First-principles data

r2SCAN predicts that the (111) face of NaCu2SiS2F3 in P2, monoclinic has a surface energy of 0.39 J/m2.
r²SCAN+rVV10 gives a fcc Co (100)/ScF3 (100) junction a shortest distance across of 2.12 Å and an interface dipole of -0.42 eV.